Computed values

- Zr2MoCu (space group Fm-3m): HSE06 lowest zone-center optical phonon frequency (negative if imaginary) 151.8 cm-1
- ilmenite ZnSnO3, uniaxial strain ε = +2.4% along [0001]: PBEsol lowest zone-center optical phonon frequency (negative if imaginary) 107.6 cm-1
- Pb2SeTe (space group R-3m): PBEsol lowest zone-center optical phonon frequency (negative if imaginary) 36.95 cm-1
- SrAg2Zn2 (space group I4/mmm): PBEsol lowest zone-center optical phonon frequency (negative if imaginary) 49.82 cm-1
- Li2SnO3 (space group Cmmm), +1.2% uniaxial strain along [100]: r2SCAN lowest zone-center optical phonon frequency (negative if imaginary) 252.7 cm-1
- SnSiS4 (space group I-4): PBEsol lowest zone-center optical phonon frequency (negative if imaginary) 87.13 cm-1, orientationally averaged electronic relative permittivity ε_r,∞ 5.929, average κ_L at 300 K 3.567 W m-1 K-1, lattice thermal conductivity κ_⊥ (normal to c) at 300 K 3.136 W m-1 K-1, mean phonon thermal conductivity κ_ph at 300 K, excluding phonon-isotope scattering 3.620 W m-1 K-1, long-wavelength index of refraction (isotropic average) 2.435
- Ti2CSb (space group P63/mmc): HSE06 lowest zone-center optical phonon frequency (negative if imaginary) 82.88 cm-1
- Na5H4Cl (space group Immm): r2SCAN lowest zone-center optical phonon frequency (negative if imaginary) 15.42 cm-1, orientationally averaged electronic relative permittivity ε_r,∞ 2.753, long-wavelength index of refraction (isotropic average) 1.659
- Hg3SeTe2 (space group I-4m2): BLYP lowest zone-center optical phonon frequency (negative if imaginary) 19.03 cm-1
- CaLa2Te3 (space group P-3m1): r2SCAN lowest zone-center optical phonon frequency (negative if imaginary) 71.58 cm-1
- Zr2InN (space group R3m): PET-OMAD-S (machine-learned potential) lowest zone-center optical phonon frequency (negative if imaginary) 79.22 cm-1
- 1T-PdSe2, pressure: 15 GPa: PBEsol lowest zone-center optical phonon frequency (negative if imaginary) 124.0 cm-1
- PbSiGe6 (space group I-4), +3% equibiaxial strain in (001), other strain components zero: GFN1-xTB (tight binding) lowest zone-center optical phonon frequency (negative if imaginary) 57.45 cm-1
- Ba3NiO4 (space group R-3c), +1.2% uniaxial strain along [11-20]: MACE-MPA-0+D3(BJ) (machine-learned potential) lowest zone-center optical phonon frequency (negative if imaginary) 49.43 cm-1
- RbCdIrH6 (space group F-43m): PBEsol lowest zone-center optical phonon frequency (negative if imaginary) -38.24 cm-1, orientationally averaged electronic relative permittivity ε_r,∞ 5.419, long-wavelength index of refraction (isotropic average) 2.328, birefringence n_∥ − n_⊥ relative to the optic axis 0.000
- Sr2MnSnO6 (space group I4/m): PET-OMat-S (machine-learned potential) lowest zone-center optical phonon frequency (negative if imaginary) -43.84 cm-1
- Cs2Sn2O3 (space group R-3m): LDA lowest zone-center optical phonon frequency (negative if imaginary) 41.64 cm-1
- orthorhombic ZnSiN2 (space group Pna21), shear strain of +5.4% between the [001] and [100] directions: r2SCAN+D3(BJ)-ATM lowest zone-center optical phonon frequency (negative if imaginary) 144.9 cm-1, orientationally averaged electronic relative permittivity ε_r,∞ 4.799, long-wavelength index of refraction (isotropic average) 2.191 [measured: ZnSiN2 (Pna21): refractive index = 2.18 (film, at 676.4 nm, in the basal plane, TM guided mode, assumed to be n_y)]
- LaCuOS (space group P4/nmm), pressure: 5 GPa: PBEsol lowest zone-center optical phonon frequency (negative if imaginary) 82.86 cm-1, orientationally averaged electronic relative permittivity ε_r,∞ 7.833, long-wavelength index of refraction (isotropic average) 2.799
- IrAlCoCu (space group P3m1): SevenNet-l3i5 (machine-learned potential) lowest zone-center optical phonon frequency (negative if imaginary) 65.30 cm-1
- Ni2TaAl3 (space group Cmmm), on the lattice of Ti2TaAl3: r2SCAN lowest zone-center optical phonon frequency (negative if imaginary) 41.23 cm-1
- ZrVW2N2 (space group Amm2): MACE-MPA-0 (machine-learned potential) lowest zone-center optical phonon frequency (negative if imaginary) -75.93 cm-1
- Nb6As5P (space group P-62m): PBEsol lowest zone-center optical phonon frequency (negative if imaginary) 133.2 cm-1
- Co4Mn3Fe (space group Im-3m): MEAM (force field) lowest zone-center optical phonon frequency (negative if imaginary) -33.34 cm-1
- antiperovskite Co3CuN: optB86b-vdW lowest zone-center optical phonon frequency (negative if imaginary) 141.3 cm-1
- Y3ScO (space group Pm-3m): SG4 lowest zone-center optical phonon frequency (negative if imaginary) 143.0 cm-1
- LiAlS2O8 (space group C2/m): SevenNet-0+D3(BJ) (machine-learned potential) lowest zone-center optical phonon frequency (negative if imaginary) 130.3 cm-1
- TiTaMnNi (space group F-43m): HSE06 (remark: doubtful: a missing or small moment may come from starting with too little spin, or none) lowest zone-center optical phonon frequency (negative if imaginary) 167.2 cm-1
- ZrGeO4 (space group C2221): rigid-ion Morse (force field) lowest zone-center optical phonon frequency (negative if imaginary) 33.20 cm-1
- Mg3Hf2TiIr3Al3 (space group Imm2), -0.75% biaxial strain in the (001) plane: r2SCAN lowest zone-center optical phonon frequency (negative if imaginary) 87.37 cm-1, orientationally averaged electronic relative permittivity ε_r,∞ 17.25, long-wavelength index of refraction (isotropic average) 4.153
- TiCoIrSn (space group I-4m2): HISS lowest zone-center optical phonon frequency (negative if imaginary) 147.0 cm-1
- InGa2Al2As5 (space group I-4m2), uniaxial strain ε = +3% along [110]: r2SCAN lowest zone-center optical phonon frequency (negative if imaginary) 53.74 cm-1